Computed values

Crystal, Space group, Method, Remark, Result
YNi4P3, P4/mmm, r²SCAN, -, unit-cell volume 104.6 Å³; number of atoms in the cell 8
As8 Cl7 Cs9 Mg1, P-42m, r²SCAN+rVV10, -, unit-cell volume (25 atoms) 1017 Å³
VAu, P21/m, PET-OMAD-S (machine-learned potential), -, unit-cell volume 60.39 Å³; number of atoms in the cell 4
hexagonal VB2, -, optB88-vdW, -, unit-cell volume (Z = 1) 23.61 Å³
P1 Pd1 Ru1, F-43m, GGA-PBEsol, -, unit-cell volume (Z = 4) 169.2 Å³
Cl34 La12 O1, Pm, r²SCAN, -, unit-cell volume (47 atoms) 1279 Å³
Al3 Ga2 Sb5, Imm2, PET-OMAD-S (machine-learned potential), -, unit-cell volume 577.7 Å³; number of formula units Z 2
Ba1 Cr2 S5 Sn1, P-1, r²SCAN, -, unit-cell volume 887.4 Å³; number of atoms in the cell 36; volume per atom 24.65 Å³
SrAg2Si2, I4/mmm, PBE+D3, -, unit-cell volume 199.4 Å³; number of atoms in the cell 10
Ag7 Co1, Fm-3m, HSE, not the ground state, unit-cell volume (Z = 4) 551.1 Å³
Co2 In1 La1, Pmma, r²SCAN, -, unit-cell volume (8 atoms) 161.3 Å³; volume per atom 20.16 Å³
cubic Laves phase YPt2, -, GGA-PBEsol, -, unit-cell volume 438.2 Å³; number of formula units Z 8
Na1 Se1, Cmce, r²SCAN, doubtful: it relaxed to a cell whose proportions differ from the given one's by over 8%, unit-cell volume (16 atoms) 396.2 Å³
Mg5 Sc2 Zn1, Amm2, r²SCAN, -, unit-cell volume (16 atoms) 342.4 Å³
Cu2WSe4, I-42m, r²SCAN+rVV10, -, unit-cell volume (14 atoms) 328.7 Å³
V3O7(OH), P21/m, r²SCAN+rVV10, -, unit-cell volume 262.8 Å³; number of atoms in the cell 24